r2SCAN meta-GGA run on tetragonal CaSc₃Pd₄ (P4/mmm) finished: states at the Fermi level per eV per atom of its element (Ca 3d) = 0.46, states at the Fermi level per eV per atom of its element (Sc 3d) = 0.66, states at the Fermi level per eV per atom of its element (Pd 4d) = 0.14
r2SCAN meta-GGA run on monoclinic Hf₂Mo₄Ga₃C₃ (C2/c) finished: states at the Fermi level per eV per atom of its element (Hf 5d) = 0.39, states at the Fermi level per eV per atom of its element (Mo 4d) = 0.90, states at the Fermi level per eV per atom of its element (Ga 4s) = 0.031, states at the Fermi level per eV per atom of its element (Ga 4p) = 0.17, states at the Fermi level per eV per atom of its element (C 2p) = 0.12
r2SCAN meta-GGA run on rhombohedral Co₂IrPt (R3̄m) finished: states at the Fermi level per eV per atom of its element (Co 3d) = 1.32, states at the Fermi level per eV per atom of its element (Ir 5d) = 0.63, states at the Fermi level per eV per atom of its element (Pt 5d) = 0.49
r2SCAN meta-GGA run on hexagonal BaAg₄Sn₆ (P6̄m2) finished: states at the Fermi level per eV per atom of its element (Ba 5d) = 0.37, states at the Fermi level per eV per atom of its element (Ag 4d) = 0.060, states at the Fermi level per eV per atom of its element (Sn 5s) = 0.095, states at the Fermi level per eV per atom of its element (Sn 5p) = 0.42